Computed values

Within r²SCAN+U, CsMn2V2O7Cl in Pma2 is found to have a CV,m at 50 K of 73 J/(mol K), a CV,m at 100 K of 142 J/(mol K), a CV,m at 200 K of 216 J/(mol K), a CV,m at 298 K of 254 J/(mol K), a CV,m at 600 K of 299 J/(mol K) and a CV,m at 1000 K of 315 J/(mol K).

Ti2In5 in P4/mbm was studied in r2SCAN, where its CV,m at 50 K equals 67.9 J/(mol K), its CV,m at 100 K equals 128.1 J/(mol K), its CV,m at 200 K equals 160.3 J/(mol K), its CV,m at 298 K equals 168.0 J/(mol K), its CV,m at 600 K equals 172.9 J/(mol K) and its CV,m at 1000 K equals 174.3 J/(mol K).

Li2PdO2 in Immm was studied in r2SCAN, where its CV,m at 50 K equals 9.5 J/(mol K), its CV,m at 100 K equals 30.0 J/(mol K), its CV,m at 200 K equals 71.0 J/(mol K), its CV,m at 298 K equals 93.5 J/(mol K), its CV,m at 600 K equals 115.5 J/(mol K) and its CV,m at 1000 K equals 121.0 J/(mol K).

Pr4NS3Cl3 in P63mc was studied in r2SCAN, where its CV,m at 50 K equals 85 J/(mol K), its CV,m at 100 K equals 167 J/(mol K), its CV,m at 200 K equals 231 J/(mol K), its CV,m at 298 K equals 252 J/(mol K), its CV,m at 600 K equals 268 J/(mol K) and its CV,m at 1000 K equals 272 J/(mol K).

MnAlIrO6 in P-31c was studied in r²SCAN+U, where its CV,m at 50 K equals 10.8 J/(mol K), its CV,m at 100 K equals 45.0 J/(mol K), its CV,m at 200 K equals 116.1 J/(mol K), its CV,m at 298 K equals 160.2 J/(mol K), its CV,m at 600 K equals 204.3 J/(mol K) and its CV,m at 1000 K equals 216.9 J/(mol K).

Within r²SCAN+U, MgFe2PdO6 in R3 is found to have a CV,m at 50 K of 14 J/(mol K), a CV,m at 100 K of 59 J/(mol K), a CV,m at 200 K of 142 J/(mol K), a CV,m at 298 K of 187 J/(mol K), a CV,m at 600 K of 231 J/(mol K) and a CV,m at 1000 K of 242 J/(mol K).

Within r²SCAN+rVV10, Hg2SnSe4 in I-4 is found to have a CV,m at 50 K of 84.7 J/(mol K), a CV,m at 100 K of 133.7 J/(mol K), a CV,m at 200 K of 161.7 J/(mol K), a CV,m at 298 K of 168.7 J/(mol K), a CV,m at 600 K of 172.9 J/(mol K) and a CV,m at 1000 K of 174.3 J/(mol K).

SrCaZnSbP in Cmc21 was studied in r²SCAN+rVV10, where its CV,m at 50 K equals 45.0 J/(mol K), its CV,m at 100 K equals 86.0 J/(mol K), its CV,m at 200 K equals 111.5 J/(mol K), its CV,m at 298 K equals 118.5 J/(mol K), its CV,m at 600 K equals 123.0 J/(mol K) and its CV,m at 1000 K equals 124.0 J/(mol K).